First-principles data

| Compound | System | Functional | Remark | Highest stable charge [e] | Lowest stable charge [e] |
|---|---|---|---|---|---|
| 4H-silicon carbide | complex of P substituting for C and P substituting for Si | HSE06 | shallow levels aren't counted | 2 | 0 |